Simulation summary

C$_{11}$H$_{12}$Cl$_{2}$N$_{6}$O [P$\bar{1}$] by HSE -> theoretical least direct gap 4.04 eV, theoretical band gap with spin-orbit coupling 3.96 eV
ordered Cs$_{0.5}$Rb$_{1.5}$S [P$\bar{4}$m2] by HSE -> theoretical least direct gap 2.94 eV, theoretical band gap with spin-orbit coupling 2.84 eV